Crystal  Theory  Remark  Result
cubic GaN(110)/cubic CdTe(110) stack  r2SCAN+rVV10  -  work of separation W_sep 0.89 J/m²; closest atomic contact across the interface 2.26 angstrom; interface dipole 0.17 eV
hexagonal InGaO₃(101̄2)/cubic YN(100) stack  r2SCAN+rVV10  -  work of separation W_sep 1.80 J/m²; closest atomic contact across the interface 2.13 angstrom; interface dipole 2.66 eV
tetragonal Nb₅Ge₃(211)/rhombohedral MgAl₂Se₄(0001) stack  r2SCAN+rVV10  this method failed a lab check: work of separation  work of separation W_sep 0.51 J/m²
scheelite-type SrZnF₄(112)/rhombohedral RbLuO₂(101̄4) stack  r2SCAN+rVV10  -  work of separation W_sep 0.772 J/m²; closest atomic contact across the interface 2.23 angstrom; interface dipole 0.0483 eV
body-centered cubic Na(100)/tetragonal NbPd₃(001) stack, coincidence cell 3  r2SCAN+rVV10  -  work of separation W_sep 1.56 J/m²; closest atomic contact across the interface 2.81 angstrom; V_CPD -1.70 eV
rutile-type RuO₂(110)/tetragonal CoSn₂(101) stack, coincidence cell 2  r2SCAN+rVV10  -  work of separation W_sep 1.73 J/m²; closest atomic contact across the interface 1.86 angstrom; V_CPD 1.05 eV
orthorhombic Y₃Ge₄(001)/tetragonal Bi₂O₂Te(101) stack  r2SCAN+rVV10  this method failed a lab check: work of separation  work of separation W_sep 1.25 J/m²
orthorhombic CaAg(111)/hexagonal Zr(101̄1) stack  r2SCAN+rVV10  -  work of separation W_sep 2.17 J/m²; closest atomic contact across the interface 2.84 angstrom; V_CPD -0.749 eV
WO₃(001)–Cu(111) interface  r2SCAN+rVV10  this method failed a lab check: a work of adhesion's change between two substrates  work of separation W_sep 0.78 J/m²; work of adhesion W_ad (at most 2γ_metal) 0.78 J/m²; equilibrium wetting angle θ_eq 125 °
Fm-3m TaC(100) on Fm-3m Cu(111), fit 2  r2SCAN+rVV10  -  work of separation W_sep 2.37 J/m²; closest atomic contact across the interface 2.06 angstrom; V_CPD -1.36 eV
K-ended KMgF₃(001)–Bi(0001) interface  r2SCAN+rVV10  this method failed a lab check: a work of adhesion's change between two substrates  work of separation W_sep 0.15 J/m²; work of adhesion W_ad (at most 2γ_metal) 0.15 J/m²; equilibrium wetting angle θ_eq 120 °
cubic MgAu(110)/rhombohedral InF₃(011̄2) stack, coincidence cell 2  r2SCAN+rVV10  this method failed a lab check: work of separation  work of separation W_sep 1.54 J/m²
B-ended Ta₂B(001)–Ca(111) interface  r2SCAN+rVV10  -  work of separation W_sep 2.47 J/m²; work of adhesion W_ad (at most 2γ_metal) 1.12 J/m²; equilibrium wetting angle θ_eq 0 °; interfacial separation 2.14 angstrom
cubic RuAl(100)/cubic ScPdSb(100) stack  r2SCAN+rVV10  this method failed a lab check: work of separation  work of separation W_sep 3.31 J/m²
Amm2 BaTiO3(100) on P4mm PbTiO3(100)  r2SCAN+rVV10  -  work of separation W_sep 2.63 J/m²; closest atomic contact across the interface 1.99 angstrom; interface dipole -3.19 eV
Fm-3m Ag(111) on P6/mmm YCo5(0001)  r2SCAN+rVV10  -  work of separation W_sep 3.22 J/m²; closest atomic contact across the interface 2.68 angstrom; V_CPD 0.0263 eV
tetragonal ZrSiSe(001)/face-centered cubic Th(100) stack  r2SCAN+rVV10  -  work of separation W_sep 1.89 J/m²; closest atomic contact across the interface 3.02 angstrom; V_CPD 1.32 eV
hexagonal C(0001)/trigonal PtS₂(0001) stack  r2SCAN+rVV10  this method failed a lab check: work of separation  work of separation W_sep 0.375 J/m²
rhombohedral Al₂O₃(0001)/cubic InAs(111)A stack  r2SCAN+rVV10  -  work of separation W_sep 0.858 J/m²; closest atomic contact across the interface 2.36 angstrom; interface dipole -0.532 eV
orthorhombic SrZrO₃(010)/cubic InP(100) stack, coincidence cell 2  r2SCAN+rVV10  -  work of separation W_sep 1.25 J/m²; closest atomic contact across the interface 2.11 angstrom; interface dipole -0.480 eV
tetragonal TiSb₂(101)/palmierite-type Ba₃V₂O₈(011̄5) stack  r2SCAN+rVV10  this method failed a lab check: work of separation  work of separation W_sep 1.02 J/m²
body-centered cubic Na(110)/monoclinic V₂O₅(001) stack  r2SCAN+rVV10  this method failed a lab check: work of separation  work of separation W_sep 3.01 J/m²
P63/mmc ScAl3C3(0001) on Fm-3m CaF2(111)  r2SCAN+rVV10  -  work of separation W_sep 0.793 J/m²; closest atomic contact across the interface 2.14 angstrom; interface dipole 0.594 eV
trigonal BaMg₂As₂(0001)/orthorhombic Sb₂S₃(100) stack  r2SCAN+rVV10  -  work of separation W_sep 0.47 J/m²; closest atomic contact across the interface 2.49 angstrom; interface dipole -0.64 eV